Compound & Symmetry & Method & Result \\
\hline
La$_3$AsOS$_2$ & C2/m, No. 12 & GGA-PBEsol & volume 24.3 Å³ per atom \\
Y4BiTe3 & Cmmm & r2SCAN+rVV10 & n(Y 4d) per atom summed over filled states 2.2; n(Bi 6s) per atom summed over filled states 1.6; DOS-weighted average of E − E$_F$ over occupied Bi 6s states -11.68 eV; n(Bi 6p) per atom summed over filled states 3.9; DOS-weighted average of E − E$_F$ over occupied Bi 6p states -3.06 eV; n(Te 5s) per atom summed over filled states 1.6 \\